Simulation summary

GaCuPdIr (F-43m), neutral Ga vacancy defect, periodic cell with 32 atoms by DFT-r2SCAN -> average outward movement of the atoms coordinating the defect site -0.037 Å, maximum displacement of a host atom from its unrelaxed position 0.090 Å
cubic gallium(III) nitride by optB86b-vdW -> TO phonon wavenumber at the Brillouin zone centre 529 cm⁻¹ [observed: zone-centre TO phonon = 555 cm⁻¹ (zincblende, 298 K, Raman)]
CaMn2P4O14 (P1) by r2SCAN+U -> effective mass of electrons along the crystallographic b axis 0.68 mₑ, electron effective mass at 21° from [10−1] 22 mₑ
amorphous Ge20Sb14Se66 by r2SCAN+rVV10 (remark: a learned potential made the glass) -> vibrational specific heat (harmonic, T = 100 K) 0.208 kJ/(kg K), vibrational specific heat (harmonic, T = 150 K) 0.247 kJ/(kg K), vibrational specific heat (harmonic, T = 200 K) 0.266 kJ/(kg K), vibrational specific heat (harmonic, T = 250 K) 0.277 kJ/(kg K), vibrational specific heat (harmonic, T = 300 K) 0.283 kJ/(kg K), vibrational specific heat (harmonic, T = 400 K) 0.289 kJ/(kg K)
ReLuN3 (Pnma), compare: mixture by LDA against the same mixture relaxed again -> LDA energy relative to the mixture of competing phases -96 meV/atom
Ga3AlTeSe2S (Pm) by HSE06+D3(BJ) -> formation energy per atom -0.64 eV/atom
K2GaNpCl6 (R3) by r2SCAN+rVV10 -> hull distance 129 meV/atom, E_coh 3.80 eV/atom, crystallographic density Dx 3.12 g/cm³, formation energy with SOC -2.010 eV/atom
film of cubic CdSe (110) on β-KBiS2 (10-14) by r2SCAN+rVV10 -> work per unit area to separate the interface into two free surfaces 0.45 J m-2, shortest interatomic distance across the interface 2.58 Å, interface dipole potential step ΔV 1.16 eV
NiEr2BaO5 (Immm) by r2SCAN+U -> mean atoms-in-molecules (AIM) basin volume for Ba 22.7 Å^3, mean atoms-in-molecules (AIM) basin volume for Er 12.6 Å^3, mean atoms-in-molecules (AIM) basin volume for Ni 8.4 Å^3, mean atoms-in-molecules (AIM) basin volume for O 12.8 Å^3
AlPd5Mg (P4/mmm) by DFT-r2SCAN -> mean atoms-in-molecules (AIM) basin volume for Mg 5.5 Å^3, mean atoms-in-molecules (AIM) basin volume for Pd 19.8 Å^3, mean atoms-in-molecules (AIM) basin volume for Al 5.5 Å^3
CaSeO3 (calcium selenite) (P2_1) by DFT-r2SCAN -> m* of holes at 7° from the a-axis 3.2 mₑ, hole effective mass along b 4.1 mₑ, effective hole mass along a direction tilted 7° from the normal to the a–b plane 7.4 mₑ
GaInNAs (Pmc2_1) by r2SCAN+D4 (remark: doubtful: so small a gap may close between the k-points) -> theoretical electronic band gap 0.05 eV